[PBEsol+DMFT at 600 K, paramagnetic] MoHfN₂ (Pnma): correlation-induced mass enhancement calculated with DMFT = 1.07, DMFT electronic specific heat coefficient per formula unit = 2.7 mJ/(mol K²), equal-time local moment from DMFT = 1.686 μB, long-time μ_loc (DMFT) = 0.09 μB, paramagnetic DMFT band gap = 0.0 eV